DFT results

PBEsol run on ZrNi2P2 in #139 finished: unit cell volume = 127.1 Å³, number of formula units Z = 2